- monoclinic Ga₂O₃, (Sn_Ga–N_O) defect complex: PBE0 double donor level (+2/+1) above E_v 1.53 eV, donor level (+1/0) above E_v 2.11 eV
- orthorhombic AgGaS₂, Ag_Ga center: HSE06 hybrid DFT (remark: further charges may be stable) acceptor level (0/−1) above E_v 0.63 eV, acceptor level (0/−1) below E_c 1.76 eV, double acceptor level (−1/−2) above E_v 1.29 eV, double acceptor level (−1/−2) below E_c 1.10 eV
- RbCu₂VS₄ in Ama2, Sᵢ center: r2SCAN with HSE06 band edges donor level (+1/0) above E_v 0.04 eV, donor level (+1/0) below E_c 2.10 eV, acceptor level (0/−1) above E_v 2.11 eV, acceptor level (0/−1) below E_c 0.04 eV
- MgAl₂O₄ spinel, Be_Al center: HSE06 hybrid DFT triple donor level (+3/+2) above E_v 0.40 eV, triple donor level (+3/+2) below E_c 6.77 eV, acceptor level (0/−1) above E_v 1.43 eV, acceptor level (0/−1) below E_c 5.75 eV
- Zn2OS in I-42d, F on O's site: HSE06 hybrid DFT donor level (+1/0) above E_v 2.53 eV, donor level (+1/0) below E_c 0.03 eV
- amorphous Al2O3, Bi on Al's site, mean over sites: HSE06 hybrid DFT (remark: this method failed its lab check; a learned potential made the glass) donor level (+1/0) above E_v 0.93 eV, donor level (+1/0) below E_c 4.53 eV, acceptor level (0/−1) above E_v 4.87 eV, acceptor level (0/−1) below E_c 0.59 eV
- marrite (AgPbAsS₃), F_S center, at (0.28, 0.05, 0.16) on a 4e lattice site: r2SCAN with HSE06 band edges (remark: further charges may be stable) transition level (+1/−1) above E_v 1.20 eV, transition level (+1/−1) below E_c 0.88 eV
- Mg2ZnO3 in Cmc21, Cl on O's site, site 4a at 0 0.33 0.89: r2SCAN with HSE06 band edges donor level (+1/0) above E_v 4.19 eV, donor level (+1/0) below E_c 0.11 eV
- scheelite-type CaMoO₄, Mn_Mo center: DD-RSH-CAM (remark: further charges may be stable) donor level (+1/0) above E_v 0.98 eV, donor level (+1/0) below E_c 5.82 eV, acceptor level (0/−1) above E_v 2.04 eV, acceptor level (0/−1) below E_c 4.77 eV, double acceptor level (−1/−2) above E_v 4.31 eV, double acceptor level (−1/−2) below E_c 2.50 eV
- BaZrO₃ in R3̄c, Hᵢ center: DD-RSH-CAM transition level (+1/−1) above E_v 4.82 eV, transition level (+1/−1) below E_c 1.01 eV
- Ag2CdGeTe3Se in Cm, Sb on Ge's site: r2SCAN+rVV10 with HSE06 band edges donor level (+1/0) above E_v 0.39 eV, donor level (+1/0) below E_c 0.25 eV, acceptor level (0/−1) above E_v 0.64 eV, acceptor level (0/−1) below E_c 0.00 eV
- BiMgVO₅ in P2₁/c, Hᵢ center: HSE06 hybrid DFT donor level (+1/0) above E_v 2.86 eV, donor level (+1/0) below E_c 1.53 eV
- monoclinic Cu₂GeS₃, N_S center, 4a position with (x, y, z) = (0.38, 0.08, 0.13): r2SCAN with HSE06 band edges acceptor level (0/−1) above E_v 0.06 eV, acceptor level (0/−1) below E_c 1.14 eV
- HgCd₂S₃ in Cc, F_S center, 4a position with (x, y, z) = (0.37, 0.42, 0.12): r2SCAN+rVV10 with HSE06 band edges transition level (+1/−1) above E_v 1.38 eV, transition level (+1/−1) below E_c 0.14 eV
- LuBiO₃ in C2/c, V_Bi center: r2SCAN with HSE06 band edges (remark: further charges may be stable) transition level (+1/−1) above E_v 1.04 eV, transition level (+1/−1) below E_c 3.06 eV, double acceptor level (−1/−2) above E_v 1.13 eV, double acceptor level (−1/−2) below E_c 2.97 eV, triple acceptor level (−2/−3) above E_v 1.24 eV, triple acceptor level (−2/−3) below E_c 2.86 eV
- rhombohedral BiI₃, F_I center: r2SCAN+rVV10 with HSE06 band edges transition level (0/−2) above E_v 2.44 eV, transition level (0/−2) below E_c 0.64 eV